MACE-MPA-0 (machine-learned potential) predicts that Pt<sub>2</sub>Ni<sub>2</sub>GeSi (P4mm) has a unit cell volume of 80.38 Å³, a number of formula units Z of 1 and a volume per atom of 13.40 Å³. PET-OMAD-S (machine-learned potential) gives MAX-phase Mo<sub>2</sub>GaC a unit cell volume of 104.1 Å³, a number of atoms in the cell of 8 and a volume per atom of 13.02 Å³.